- Na4BaSb2 (R-3m): DFT (r2SCAN) formation enthalpy -0.8 eV/atom
- WMoCAl (P3m1): DFT (LDA) formation enthalpy -0.1 eV/atom
- KLiSe (P63/mmc): r²SCAN+rVV10 formation enthalpy -1.4 eV/atom
- Ca6Ti5GeO18 (P21): DFT (r2SCAN) formation enthalpy -3.3 eV/atom
- CsPbAs (Pmn21): r²SCAN+rVV10 formation enthalpy -0.4 eV/atom
- YHfSb (I4/mmm): DFT (r2SCAN) formation enthalpy -0.8 eV/atom
- Ba2Pd4GaSn (Pnnm): r²SCAN+rVV10 formation enthalpy -0.7 eV/atom
- Ti3C2As (P63/mmc): DFT (r2SCAN) formation enthalpy -1.0 eV/atom
- K4CdAs2 (R-3m): DFT (r2SCAN) formation enthalpy -0.6 eV/atom
- TiTaOs2 (Cmmm): DFT (PBE) formation enthalpy -0.5 eV/atom
- WSiC2 (P63mc): revPBE (remark: doubtful: it includes the strain energy of another functional's geometry) formation enthalpy 0.3 eV/atom
- NbRuSb half-Heusler: optB86b-vdW formation enthalpy -0.4 eV/atom
- TaAu4 (I4/m): DFT (r2SCAN) formation enthalpy 0.0 eV/atom
- ordered Ga0.5Al0.5N (R-3m): PET-OMAD-S (machine-learned potential) formation enthalpy -0.8 eV/atom
- TiSiS (I4/mmm): DFT (r2SCAN) formation enthalpy -1.0 eV/atom
- TlSbTe2 (R-3m): PET-OMAD-S (machine-learned potential) formation enthalpy -0.2 eV/atom